Computed values

r²SCAN + spin-orbit coupling gives Fe4NbZn (space group #216) a niobium orbital moment m_orb for S ∥ a of -0.027 Bohr magnetons and an iron orbital moment m_orb for S ∥ a of 0.043 Bohr magnetons.

r²SCAN+rVV10 predicts that tetragonal TiH2(101) deposited on hexagonal Ba4Ta2O9(0001) has a minimum atom–atom distance between film and substrate of 2.84 Å and an interface dipole potential of 0.85 eV.

r²SCAN+rVV10 predicts that hexagonal Nb3Se4(10-10) deposited on trigonal CaSb2O6(10-11) has a minimum atom–atom distance between film and substrate of 1.80 Å and an interface dipole potential of -1.63 eV.

r2SCAN meta-GGA predicts that CeF8Na2Sr (space group #119) has an electron occupation of the 5d subshell per cerium atom of 1.1, an occupied Ce 5d band center relative to the valence band maximum of -2.29 eV, an electron occupation of the 4f subshell per cerium atom of 0.8, an occupied Ce 4f band center relative to the valence band maximum of -1.14 eV, an electron occupation of the 2p subshell per fluorine atom of 5.6 and an occupied F 2p band center relative to the valence band maximum of -1.21 eV.

r2SCAN meta-GGA predicts that AsCuO6Rh (space group #163) has a mass density of 6.23 g/cm^3.

r²SCAN+U fit to orders, Monte Carlo predicts that CoF2 (space group #162) (transition: Curie) has a T_C from J_ij fitted to energies of spin configurations of 66 K.

GW (G0W0 from PBEsol) predicts that B7NP6 (space group #119) has a calculated E_g^dir of 1.120 eV.

r²SCAN+rVV10 with HSE06 band edges predicts that a Si vacancy (V_{Si}) in BaGeS4Si (space group #11) has a 300 K emission peak width (FWHM) for capture of a CBM electron by the -1 charge state of 0.50 eV.